TlLaW2O8 (C2/c)
functional: DFT-HSE06
computed least direct gap: 4.70 eV
computed band gap with spin-orbit coupling: 4.54 eV

La2Ni2SnSiN2 (P4mm)
functional: r2SCAN-L
energy of formation: -0.97 eV per atom

Cr (110) deposited on bcc W (100), fit 3
functional: r2SCAN+rVV10
work of separation: 4.96 J/m²
shortest distance across: 2.49 Å
contact potential: 0.367 eV

YSc3Zn2 (Pmc21, no. 26)
functional: DFT-r2SCAN
elastic constant (C11): 117 GPa
elastic constant (C12): 43.0 GPa
elastic constant (C13): 48.5 GPa
elastic constant (C22): 108 GPa
elastic constant (C23): 48.5 GPa
elastic constant (C33): 85.0 GPa

Fe3Co4Ge2 (01-13) (P-3m1, no. 164), outermost layer Fe3Co4Ge2, subsurface Fe3Co4Ge2
functional: DFT-r2SCAN
moment within spheres of topmost atoms (Fe): 3.06 μB

β-Ga2Se3 (Cc)
functional: DFT-PBEsol
computed band gap: 1.08 eV
lab value: band gap = 1.98 eV (β, 300 K, indirect, optical absorption)

In0.125Al0.75Ga0.125N–AlN heterointerface on a (0001) AlN substrate
functional: HSE06 + spin-orbit coupling
electron barrier from the first layer into the second: 1.033 eV
computed first layer's gap: 4.123 eV
computed second layer's gap: 5.636 eV

Cs2SnF6 (Fm-3m)
functional: DFT-r2SCAN
remark: doubtful: two programs disagree under PBEsol
lowest optical phonon at the zone centre (negative if imaginary): 53.35 cm⁻¹

CdZnS2 (Pna21), Li on Cd's site, in the growth that favours it most
functional: r2SCAN with HSE06 band edges
formation energy with Fermi level at valence band top (charge +1): 0.94 eV
formation energy with Fermi level at valence band top (charge 0): 1.18 eV
formation energy with Fermi level at valence band top (charge -1): 1.47 eV

KCr3S5 (C2/m, no. 12)
functional: DFT-r2SCAN
field gradient Vzz (K): -1.94 ×10²¹ V/m²
field gradient's asymmetry (K): 0.73
quadrupole coupling size (K): 2.82 MHz
highest NQR line (K): 1.53 MHz

PtICl (P-1, no. 2)
functional: DFT-r2SCAN
energy of formation: -0.37 eV per atom

Cu3Al (001) deposited on TaP (001)
functional: r2SCAN+rVV10
shortest distance across: 2.49 Å
contact potential: 0.403 eV

Hg7S2Te5 (R3m, no. 160), pressure: 2 GPa
functional: PET-OMAD-S (machine-learned potential)
volume: 30.6 Å³ per atom

CoRh2Se4 (C2/m, no. 12)
functional: DFT-r2SCAN
shear modulus: 41.8 GPa
Young's modulus: 108 GPa
Poisson ratio: 0.29
density: 7.41 g/cm³
hydrostatic bulk modulus: 80.9 GPa
universal anisotropy index: 0.98

LiIrCdH6 (F-43m, no. 216)
functional: r2SCAN shifted to the HSE06 gap
refractive index at long wavelengths: 2.17
electronic permittivity: 4.70
refractive index at 589 nm: 2.22
Abbe number: 31
onset of direct absorption at 1 per μm: 5.42 eV
computed onset above band gap: 1.00 eV

Li2CrVO4 (C2/m, no. 12)
functional: r2SCAN+U
effective density of valence states at 300 K: 4.3e+20 per cm³
distance to the next valence band of its spin: 0.12 eV
distance to the valence top of the other spin: 0.74 eV